DFT results

1. Ag2 Ba1 Ga3 (P6/mmm), in the BaAg₂Sn₃ lattice: DFT-PBEsol resistivity times mean free path, ρλ (along c) 10.77 10⁻¹⁶ Ω m²